1. Li3Ba2US6 (lithium barium uranium sulfide) [C2/m, monoclinic]: r2SCAN+rVV10 occupied S 3p band center relative to the valence band maximum -1.92 eV
2. RbAgPuBr6 (rubidium silver plutonium bromide) [P-31c, trigonal]: r2SCAN+U occupied Pu 5f band center relative to the valence band maximum -2.41 eV, Br 4p PDOS per atom integrated over occupied states 5.4, occupied Br 4p band center relative to the valence band maximum -1.97 eV